At the DFT-HSE06 level, Cd3Hg3S2Se4 [P3m1, No. 156] shows an electron effective mass of 0.07 electron masses. At the DFT-r2SCAN level, RbCrSe2 [R3m, No. 160] shows a rms displacement along one axis at 298 K (Rb) of 0.124 Å, a rms displacement along one axis at 298 K (Cr) of 0.083 Å and a rms displacement along one axis at 298 K (Se) of 0.089 Å. At the r2SCAN+rVV10 level, CsRbEu2Sb2 [P4mm] shows an energy above hull of 19 meV/atom, a cohesive energy of 2.94 eV/atom, a density of 4.81 g/cm³ and a formation energy with spin-orbit coupling of -0.940 eV/atom. At the r2SCAN+rVV10 level, U2HfSe6 [C2/m] shows a sizes of spin moments (with spin-orbit coupling, U) of 1.85 μB and a net spin moment (with spin-orbit coupling) of 3.79 μB per formula unit.